Calculated properties

TaVPd [P4mm] (1 + 1 superlattice) was studied in TASK, where its density of electronic states g(E) within roughly 0.4 eV on either side of the Fermi level equals 0.835 states/eV per atom.